DFT results

Within r2SCAN+SOC, holes in the valence band of ScK2Si4O10F (I4/m) is found to have a Seebeck coefficient S at T = 600 K and doping concentration 1e+18 cm⁻³ of 739 uV/K, a Seebeck coefficient S at T = 600 K and doping concentration 1e+19 cm⁻³ of 541 uV/K, a Seebeck coefficient S at T = 600 K and doping concentration 1e+20 cm⁻³ of 342 uV/K and a Seebeck coefficient S at T = 600 K and doping concentration 1e+21 cm⁻³ of 143 uV/K.
Within r2SCAN+rVV10 with HSE06 band edges, hexagonal MoTe2(0001) with a cubic PbSe(100) overlayer is found to have a valence band offset Ev(film) − Ev(substrate) of 0.61 eV.
Within r2SCAN+rVV10, Cs2PdI2Cl2 (Pmm2) is found to have a calculated band gap Eg of 1.41 eV.
TiPt2O6 (Pbcn) was studied in r2SCAN+U, where its relative weight of four-phonon processes in the scattering of heat-conducting phonons at 300 K (r2SCAN+U Boltzmann transport) equals 2.5 % and its ratio of lattice thermal conductivity to linear thermal expansion coefficient at 300 K (r2SCAN+U) equals 6.50 MW/m.
Within r2SCAN, Mn4NbTi5 (P4/mmm) (remark: the magnetic order is undecided) is found to have a magnetization M of 0.00 μB per atom.
Within r2SCAN with HSE06's shift, a-Si49H29N22 (2.211 g/cm3) (remark: a learned potential made the glass; this method failed a lab check: refractive index) is found to have a refractive index at 633 nm of 2.784.
Rh4P4Se3S (R3) was studied in r2SCAN, where its cell volume per atom equals 16.1 Å^3/atom.
C15H15FN4O2S2 (P-1) was studied in r2SCAN+rVV10, where its energy above the convex hull equals 295 meV/atom, its cohesive energy equals 4.81 eV atom⁻¹ and its ρ_calc equals 1.54 g/cm3.
Within r2SCAN+D3(BJ), HgCd3S4 (Pm-3m) is found to have a DOS within ~0.2 eV of EF of 0.111 states/eV per atom.
Holes in the valence band of Y2TeS2 (Immm) was studied in r2SCAN+SOC, where its Seebeck coefficient S at T = 300 K and doping concentration 1e+18 cm⁻³ equals 485 uV/K, its Seebeck coefficient S at T = 300 K and doping concentration 1e+19 cm⁻³ equals 298 uV/K, its Seebeck coefficient S at T = 300 K and doping concentration 1e+20 cm⁻³ equals 170 uV/K and its Seebeck coefficient S at T = 300 K and doping concentration 1e+21 cm⁻³ equals 83 uV/K.
Pu2K3SbTe6 (C2/m) was studied in HSE06, where its calculated band gap Eg equals 1.96 eV.
Within r2SCAN+rVV10, SnGe7Te8 (R3m) (T = 300 K) is found to have a phonon thermal conductivity of 2.3 W/(m·K), a lattice contribution to thermal conductivity in the isotopically pure limit of 2.4 W/(m·K), a lattice thermal conductivity including grain-boundary scattering (100 nm grains) of 1.9 W/(m·K), a thermal diffusivity of the lattice of 1.6 mm²/s, a heat capacity at constant volume (Cv) of 1.45 MJ/(m³ K) and a heat-capacity-weighted phonon–phonon linewidth in per cent of frequency of 1.8.
normal spinel In2MgO4 was studied in HSE06, where its calculated band gap Eg equals 3.54 eV.
Within r2SCAN, MgBi2O4 (C2/m) is found to have an average Bader volume of Bi of 20.9 Å³, an average Bader volume of Mg of 4.9 Å³ and an average Bader volume of O of 14.6 Å³.
Within r2SCAN, a neutral Cd vacancy in Cu2CdSiS4 (Pmn21) (Cd-rich) is found to have a formation energy before geometry optimization of 2.32 eV and a change in net magnetic moment of 0.0 μB.
Y2AsSe (Pmmn) was studied in LDA, where its lowest optical-branch frequency at the BZ center (negative for an imaginary mode) equals 77.69 cm⁻¹.
Within HISS+SOC, La2CF2 (P-3m1) is found to have an average electron effective mass of 0.61 m_0.
Within r2SCAN, ZrMn6AlSn5 (P-6m2) is found to have an E_form of -0.17 eV atom⁻¹.
Zr4Y3 (P63/m) was studied in r2SCAN, where its resistivity × MFP, worst axis equals 23.3 ×10⁻¹⁶ Ω m².
Within r2SCAN+DMFT at 600 K, TcBaO3 (Pm-3m) (double counting: following, bands: r2scan, kelvin: 600) is found to have a smaller of the magnetic-ion shares of the valence and conduction band edge states in DMFT, taken as 0 when no gap exists or a wide band sets it of 71 %.
Within r2SCAN+rVV10, UCaNa2Te4 (P2/m) is found to have a Vzz at the Ca nucleus of 0.43 ×10²¹ V/m², an EFG asymmetry parameter η at the Ca site of 0.21, a magnitude of e²qQ/h at the Ca site of 0.420 MHz and a maximum calcium nuclear quadrupole resonance (NQR) frequency of 0.089 MHz.
Within PET-OMAD-S (machine-learned potential), Au2GaSb (R-3m) (remark: doubtful: it relaxed to a cell whose proportions differ from the given one's by over 8%) is found to have a lowest optical-branch frequency at the BZ center (negative for an imaginary mode) of 70.46 cm⁻¹.
NiHoSb2 (P4/nmm) was studied in r2SCAN, where its density of states at the Fermi level with spin-orbit coupling equals 0.54 per eV per atom.
Within r2SCAN with HSE06 band edges, an antimony atom occupying a germanium lattice site in CdGeN2 (I-42d) (remark: further charges may be stable) is found to have a (+/0) thermodynamic transition level above the valence band edge of 2.01 eV and a (+/0) thermodynamic transition level below the conduction band edge of 0.02 eV.